Computed values

Within SevenNet-l3i5 (machine-learned potential), AgLaNZr (space group Cmcm, orthorhombic) is found to have a volume of the unit cell (Z = 4) of 319.8 Å³.
CHf6O2 (space group P-31m, trigonal) was studied in r²SCAN, where its unit cell volume equals 140.0 Å³, its number of atoms in the cell equals 9 and its volume per atom equals 15.56 Å³.
Within PBEsol, Mg6Zn4Se2TeS7 (space group Pm) is found to have a unit-cell volume of 453.8 Å³, a number of atoms in the cell of 20 and a volume per atom of 22.69 Å³.
Sb6Se5Te (space group P3m1, trigonal) was studied in optB88-vdW, where its unit cell volume equals 362.3 Å³, its number of formula units Z equals 1 and its volume per atom equals 30.19 Å³.
Within r²SCAN+rVV10, Ag2Cl12Pb5 (space group C2/m, monoclinic) is found to have a volume of the unit cell of 1061 Å³ and a number of atoms in the cell of 38.
ordered Ga0.4Al0.6Sb (space group Imm2, orthorhombic) was studied in r²SCAN, where its unit cell volume (20 atoms) equals 586.0 Å³.
Within PET-OMAD-S (machine-learned potential), CaSb2 (space group Cmcm, orthorhombic) is found to have a unit cell volume (12 atoms) of 324.0 Å³.
B8As4BiSb3 (space group I-4m2) was studied in PBE, where its volume of the conventional unit cell (Z = 2) equals 521.9 Å³ and its volume per atom equals 16.31 Å³.
O5Sc2W (space group C2/m, monoclinic) was studied in r²SCAN, where its volume of the unit cell (Z = 8) equals 723.8 Å³.
Within GFN1-xTB (tight binding), AlAs3Ga2 (space group P3m1, trigonal) is found to have a unit-cell volume (6 atoms) of 139.3 Å³ and a volume per atom of 23.21 Å³.
Within PBEsol, AsC2Nb4Zn (space group P-6m2, hexagonal) is found to have a volume of the conventional unit cell of 113.0 Å³, a number of atoms in the cell of 8 and a volume per atom of 14.12 Å³.
Nb4S3Se5 (space group P3m1) was studied in r²SCAN+D3(BJ), where its volume of the conventional unit cell equals 255.0 Å³ and its number of formula units Z equals 1.
Within HSEsol, HgInPSe (space group R3m, rhombohedral) is found to have a unit cell volume (hexagonal axes) of 317.5 Å³ and a number of formula units Z of 3.
Within r²SCAN, SnGe5Se6 (space group P2/m) is found to have a cell volume V of 276.2 Å³ and a number of atoms in the cell of 12.
Within HSE06, Al3Au2Pt (space group P4/mmm, tetragonal) is found to have a volume of the unit cell (Z = 1) of 92.93 Å³.
Within r²SCAN, O6TeZr2 (space group P21/c, monoclinic) is found to have a unit cell volume (Z = 4) of 457.2 Å³ and a volume per atom of 12.70 Å³.
CsI6In2La (space group R3, rhombohedral) was studied in PBEsol, where its volume of the unit cell (hexagonal axes, 30 atoms) equals 1447 Å³ and its volume per atom equals 48.25 Å³.
MoN2Y (space group Pnma, orthorhombic) was studied in r²SCAN, where its unit cell volume (Z = 4) equals 192.0 Å³ and its volume per atom equals 12.00 Å³.
Within MACE-MPA-0 (machine-learned potential), C2Ge3Sn7 (space group P3m1, trigonal) is found to have a volume of the conventional unit cell of 332.9 Å³, a number of formula units Z of 1 and a volume per atom of 27.74 Å³.
Within PBEsol, BGa2P2Sb (space group F222, orthorhombic) is found to have a unit cell volume of 461.8 Å³ and a number of atoms in the cell of 24.
Within r²SCAN, BaMg3Se4 (space group P63/mmc, hexagonal) is found to have a unit cell volume of 381.2 Å³ and a number of atoms in the cell of 16.
Within r²SCAN+rVV10, LaLuTe3 (space group P21/m, monoclinic) is found to have a volume of the conventional unit cell of 666.0 Å³, a number of atoms in the cell of 20 and a volume per atom of 33.30 Å³.
In4S2SeTe (space group P3m1, trigonal) was studied in PBE+D3(BJ), where its unit cell volume equals 232.6 Å³, its number of formula units Z equals 1 and its volume per atom equals 29.07 Å³.
Pt5W (space group R32, rhombohedral) was studied in SevenNet-0 (machine-learned potential), where its volume of the unit cell (hexagonal axes) equals 282.5 Å³ and its number of formula units Z equals 3.
AsGaInN (space group Pmm2, orthorhombic) was studied in BLYP, where its unit cell volume (4 atoms) equals 83.77 Å³.
Heusler Co2FeGe (space group Fm-3m, cubic) was studied in r²SCAN, where its unit cell volume equals 185.4 Å³ and its number of formula units Z equals 4.
Within r²SCAN, MgRhSn3 (space group C2/m, monoclinic) is found to have a unit cell volume of 459.2 Å³, a number of formula units Z of 4 and a volume per atom of 22.96 Å³.
Within MS2, CaCd2 (space group I4/mmm) is found to have a unit-cell volume of 150.0 Å³, a number of formula units Z of 2 and a volume per atom of 25.00 Å³.
Within r²SCAN, Li2OsSi (space group P4/nmm) is found to have a unit-cell volume of 104.6 Å³, a number of atoms in the cell of 8 and a volume per atom of 13.07 Å³.
Within BEEF-vdW, S4TiV (space group P2/m, monoclinic) (remark: doubtful: it relaxed to a cell whose proportions differ from the given one's by over 8%) is found to have a unit cell volume of 120.1 Å³ and a number of formula units Z of 1.
Within PBEsol, La2O6Re (space group P21/c, monoclinic) is found to have a unit cell volume of 261.7 Å³, a number of atoms in the cell of 18 and a volume per atom of 14.54 Å³.
AgW3 (space group P2/m, monoclinic) was studied in PBE, where its unit cell volume (8 atoms) equals 131.6 Å³.